Calculated properties

HSE06 predicts that GeSi7C2 (R3m) (at 6 GPa) has a density of states within about 0.2 eV of the Fermi level of 0.060 states/eV per atom.